According to r2SCAN+rVV10, Y4AsTe3 (Pm-3m) has a volume of the conventional unit cell of 222.6 Å³, a number of formula units Z of 1 and a volume per atom of 27.82 Å³.
According to HSEsol, Ag2Hf2ScY (P-1, #2) has a volume of the conventional unit cell (Z = 2) of 259.4 Å³.
According to r2SCAN meta-GGA, AlNi2Fe2 (R-3m, #166) has a volume of the conventional unit cell (hexagonal axes, 15 atoms) of 174.2 Å³ and a volume per atom of 11.62 Å³.
According to DFT (PBEsol), AsGaN2 (P3m1, #156) has a volume of the conventional unit cell of 57.68 Å³ and a number of formula units Z of 1.